Formula & Symmetry & Functional & Optimally tuned αSR [%] & Quadratic spread of the Wannier function used to tune the functional [Å²] \\
\hline
CuGaSnSe4 & I-4 & an optimally tuned hybrid (PBE-based) & 28.9 & 2.39 \\
Ti3HfMg4N8 & R-3m & an optimally tuned hybrid (PBE-based) & 16.9 & 1.73 \\
chalcopyrite lithium gallium ditelluride & I-42d & an optimally tuned hybrid (PBE-based) & 35.2 & 2.90 \\
Zn3Mo2O9 & P21/m & an optimally tuned hybrid (PBE-based) & 23.9 & 1.03 \\